Within HSE, In₂GaP₂As (Cm) is found to have a cell volume V of 295.3 Å³ and a number of formula units Z of 2.

Zr₈Au (I4/mmm) was studied in r²SCAN, where its cell volume V equals 401.6 Å³ and its number of formula units Z equals 2.

Ni₇Sn₃ (C2/m) was studied in r²SCAN, where its cell volume V equals 263.4 Å³ and its number of atoms in the cell equals 20.

Rb₃Ag₂O₄ (Cmcm) was studied in r²SCAN, where its cell volume V (Z = 4) equals 740.5 Å³ and its volume per atom equals 20.57 Å³.

rock-salt LaN (Fm-3m) was studied in WC, where its cell volume V equals 145.2 Å³, its number of atoms in the cell equals 8 and its volume per atom equals 18.15 Å³.

Sc₆O₃N₂ (C2/m) was studied in HSE, where its cell volume V (22 atoms) equals 268.1 Å³.

Within r²SCAN, Y₂TaO₅ (C2/m) is found to have a cell volume V of 434.2 Å³, a number of formula units Z of 4 and a volume per atom of 13.57 Å³.

Within r²SCAN, WMoB (P3m1) is found to have a cell volume V of 38.57 Å³, a number of formula units Z of 1 and a volume per atom of 12.86 Å³.

Within MACE-MPA-0 (machine-learned potential), AgAlSiTe₂Se₂ (C2) is found to have a cell volume V (14 atoms) of 401.7 Å³.

TiNi4Rh (P6/mmm) was studied in r²SCAN, where its cell volume V (6 atoms) equals 70.74 Å³.

Within r²SCAN, Y₃Sc₉Ge₄ (P4mm) is found to have a cell volume V of 370.9 Å³ and a number of formula units Z of 1.

NaGeSb (R3m) was studied in N12, where its cell volume V (hexagonal axes) equals 246.8 Å³ and its number of atoms in the cell equals 9.

Y₂PdInGe₄ (P4/mmm) was studied in GGA-PBE, where its cell volume V equals 162.4 Å³ and its number of atoms in the cell equals 8.

matlockite-type CaFCl was studied in vdW-DF2, where its cell volume V (Z = 2) equals 110.3 Å³ and its volume per atom equals 18.38 Å³.

Within GGA-PBEsol, Hg₄S₃Te (Amm2) is found to have a cell volume V of 440.5 Å³, a number of formula units Z of 2 and a volume per atom of 27.53 Å³.

K₂Ni₂O₃F₂ (C2/m) was studied in PBE+U, where its cell volume V (36 atoms) equals 618.5 Å³.